Calculated properties

crystal; space group; theory; result
CuMn2NbO6; R3; r²SCAN+rVV10; "harmonic mean of the directional hole effective masses 3.514 m0; largest atomic spin magnetic moment 4.182 μ_B"
Cs2AgNbSe4; Fddd; r²SCAN+rVV10; "distance to the convex hull 0.0 meV atom⁻¹; atomization energy per atom 3.91 eV/atom; D_calc 4.71 g/cm³"
RaCuSF; P4/nmm; DFT-r2SCAN; "DOS effective mass m_d* of the conduction band 0.58 m0; N_C (300 K) 1.1e+19 cm⁻³; ΔE to next CB 0.05 eV; m_h 1.3 m0; hole density-of-states effective mass 4.4 m0; effective density of states for holes at T = 300 K 2.3e+20 cm⁻³"
Sm2Fe17H3; R-3m; DFT-r2SCAN; DOS at the Fermi level 0.49 per eV per atom